Simulation summary

crystal, space group, method, result
Ag2 As7 In8 Te3, Cm, r²SCAN, conventional cell volume (Z = 2) 1195 Å³; volume per atom 29.87 Å³
Al1 As2 B1, P-4m2, MS2, unit cell volume (4 atoms) 72.15 Å³
Au4 Ba1 Pt2, I4/mmm, vdW-DF-cx, cell volume V 270.9 Å³; number of formula units Z 2
F7 Ni1 Tl1 Zr1, Cmcm, PBE+U, volume of the unit cell 605.2 Å³; number of atoms in the cell 40